DFT results

| crystal | symmetry | theory | computed minimum vertical band gap [eV] |
|---|---|---|---|
| HfZrTiO6 | I4mm | sX-LDA | 3.160 |